formula; space group; functional; magnetic moment [μB/atom]
Sr2Ru3O8; C2/m, no. 12; DFT (r2SCAN); 0.00